GaIn2As3 (No. 164) / PBEsol / unit cell volume: 127.7 Å³ / number of atoms in the cell: 6
Sn2GeSe3 (No. 164) / AM05 / unit cell volume (6 atoms): 152.1 Å³
ordered W0.5Mo0.5Ge0.5Si1.5 (No. 8) / PET-OMAD-S (machine-learned potential) / unit cell volume: 164.4 Å³ / number of atoms in the cell: 12
Ga6InP3Sb4 (No. 160) / r2SCAN / unit cell volume (hexagonal axes, 42 atoms): 1087 Å³
Sc2O (P63mc) / r2SCAN+D3(BJ)-ATM / unit cell volume: 92.38 Å³ / number of atoms in the cell: 6
Ag2Au3 (No. 139) / PBEsol / unit cell volume (10 atoms): 168.2 Å³
Al15Ge16O48B (No. 143) / r2SCAN / unit cell volume: 933.6 Å³ / number of formula units Z: 1
ThTiO4 (I41/a) / r2SCAN+rVV10 / unit cell volume: 311.5 Å³ / number of formula units Z: 4
PbSc3C (No. 221) / PBEsol / unit cell volume (Z = 1): 91.69 Å³ / volume per atom: 18.34 Å³
WVN (No. 74) / BEEF-vdW / unit cell volume: 137.5 Å³ / number of atoms in the cell: 12
NiCuRu2 (No. 25) / MACE-MPA-0 (machine-learned potential) / unit cell volume: 51.24 Å³ / number of atoms in the cell: 4 / volume per atom: 12.81 Å³
AlCu2Y2 (No. 127) / r2SCAN / unit cell volume (10 atoms): 201.3 Å³
Ba2SrCu3As3 (R32) / r2SCAN / unit cell volume (hexagonal axes): 653.9 Å³ / number of formula units Z: 3
SnCa3Te4 (No. 221) / SG4 / unit cell volume: 250.2 Å³ / number of atoms in the cell: 8
Mn5Ge3 (No. 193) / r2SCAN / unit cell volume: 223.8 Å³ / number of atoms in the cell: 16 / volume per atom: 13.99 Å³
delafossite PdCoO2 (R-3m) / CHGNet 0.3.0 (machine-learned potential) / unit cell volume (hexagonal axes): 129.2 Å³ / number of formula units Z: 3
Pt2CuZn (Cmmm) / PBEsol / unit cell volume (Z = 2): 108.8 Å³ / volume per atom: 13.60 Å³
Mo4NbN4 (I4/m) / r2SCAN+SOC / unit cell volume: 195.0 Å³ / number of formula units Z: 2
CSi7 (No. 156) / PET-MAD-S 1.6 (machine-learned potential) / unit cell volume: 140.5 Å³ / number of formula units Z: 1
Al2Ga2GeO8 (No. 12) / PBEsol / unit cell volume (Z = 2): 268.9 Å³
MoTiN2 (No. 164) / revPBE / unit cell volume (4 atoms): 40.16 Å³
LiSiBO4 (Pc) / r2SCAN / unit cell volume (14 atoms): 131.0 Å³
D023 zirconium trialuminide / r2SCAN+D3 / unit cell volume (16 atoms): 271.2 Å³ / volume per atom: 16.95 Å³
WMo3Te4S4 (P-6m2) / r2SCAN+rVV10 / unit cell volume: 258.1 Å³ / number of atoms in the cell: 12